Calculated properties

rSCAN run on scheelite-type BaMoO4, -3% (001) biaxial strain finished: calculated smallest direct gap = 4.661 eV [measured: unstrained BaMoO4 (scheelite, I41/a): optical gap = 4.3 eV (powder, solid-state synthesis at 900 C, crystallite size 154 nm, UV-Vis absorption)]
PBEsol run on Cd2HgS3 in No. 36 finished: calculated smallest direct gap = 0.543 eV
evGW0@r²SCAN run on Pb2HfSnO6 in P4/mmm finished: calculated smallest direct gap = 2.889 eV
rev-vdW-DF2 run on In2ZrBr6 in R-3 finished: calculated smallest direct gap = 2.285 eV
r2SCAN run on Nb3VS10 in No. 6 finished: calculated smallest direct gap = 0.924 eV
PBEsol run on spinel CdIn2O4 in Fd-3m, +2% biaxial strain in the (110) plane finished: calculated smallest direct gap = 0.900 eV
PBE0 run on C6H4FNO2 in P1, at 2 GPa finished: calculated smallest direct gap = 4.810 eV
LDA+U run on SrBi2PbO6 in R3 finished: calculated smallest direct gap = 1.772 eV
HSE06 run on CdZn4Te5 in R3m finished: calculated smallest direct gap = 1.894 eV
M06 run on InAl3AsSb3 in No. 8, +1% (001) biaxial strain finished: calculated smallest direct gap = 1.409 eV
r2SCAN run on ordered Hf0.5Ti0.5O2 in No. 13, at the lattice parameters of HfZrO4 finished: calculated smallest direct gap = 3.071 eV
GW (G0W0@HSE06) run on SnSi3 in R3m finished: calculated smallest direct gap = 1.166 eV